At the MS-B86bl level, orthorhombic NbPt6Zn [No. 65] shows a calculated band gap of 0.00 eV.